Simulation summary

[r2SCAN] Y₂Ni₄ZnGe₃ [P4̄m2]: second-order elastic constant C11 = 216 GPa, second-order elastic constant C12 = 59.4 GPa, second-order elastic constant C13 = 115 GPa, second-order elastic constant C33 = 183 GPa, second-order elastic constant C44 = 59.8 GPa, second-order elastic constant C66 = 35.8 GPa
[r2SCAN] Ag₇IrF₁₂ [P1̄]: second-order elastic constant C24 = -3.3 GPa, second-order elastic constant C25 = 3.5 GPa, second-order elastic constant C26 = -1.6 GPa, second-order elastic constant C34 = 1.0 GPa, second-order elastic constant C35 = 2.6 GPa, second-order elastic constant C36 = 2.7 GPa